* MgHgSe2 (Pna2_1): r2SCAN+rVV10 average QTAIM charge of Mg 1.65 e, average QTAIM charge of Hg 0.45 e, average QTAIM charge of Se -1.05 e
* thallium hexafluorophosphate (TlPF6) (R-3m): DFT (r2SCAN) average QTAIM charge of Tl 0.95 e, average QTAIM charge of P 3.99 e, average QTAIM charge of F -0.82 e